First-principles data

## ilmenite sodium niobate
DFT (r2SCAN) results
elastic tensor component C15: 8.6 GPa

## MoPt3 (Pmmn)
DFT (r2SCAN) results
elastic tensor component C44: 128 GPa
elastic tensor component C55: 80.4 GPa
elastic tensor component C66: 60.6 GPa

## La3BO3N2 (#62)
DFT (r2SCAN) results
elastic tensor component C44: 53.6 GPa
elastic tensor component C55: 75.4 GPa
elastic tensor component C66: 44.2 GPa

## intermetallic FeCoGa (#107)
DFT (r2SCAN) results
elastic tensor component C11: 204 GPa
elastic tensor component C12: 127 GPa
elastic tensor component C13: 137 GPa
elastic tensor component C33: 214 GPa
elastic tensor component C44: 105 GPa
elastic tensor component C66: 124 GPa

## manganese indium gallium oxide (MnIn2GaO6) (#1)
r²SCAN+U results
elastic tensor component C45: -2.0 GPa
elastic tensor component C46: 3.0 GPa
elastic tensor component C56: -11.3 GPa

## lanthanum bismuth oxide (La10Bi8O27) (#1)
DFT (r2SCAN) results
elastic tensor component C44: 20.8 GPa
elastic tensor component C55: 36.4 GPa
elastic tensor component C66: 36.9 GPa
elastic tensor component C14: 1.2 GPa
elastic tensor component C15: 0.4 GPa
elastic tensor component C16: 0.2 GPa

## barium manganese hafnium oxide (Ba3Mn2HfO9) (#194)
r²SCAN+U results
elastic tensor component C11: 267 GPa
elastic tensor component C12: 83.2 GPa
elastic tensor component C13: 79.5 GPa
elastic tensor component C33: 301 GPa
elastic tensor component C44: 78.9 GPa

## intermetallic Ho4RhIn (#216)
DFT (r2SCAN) results
elastic tensor component C11: 115 GPa
elastic tensor component C12: 45.1 GPa
elastic tensor component C44: 34.8 GPa